Simulation summary

DFT (r2SCAN) predicts that cubic potassium metatantalate has a cell volume of 63.55 Å³ and a number of formula units Z of 1. DFT (r2SCAN) gives La2Y3Pt2 (space group P-1) a cell volume of 200.2 Å³ and a number of formula units Z of 1.